formula & space group & functional & remark & formation energy referenced to the Pa-3 phases of SnN2 and SnP2 [meV/atom] \\
\hline
Sn4P7N & R3, #146 & optB88-vdW & doubtful: it includes the strain energy of another functional's geometry & 49.61 \\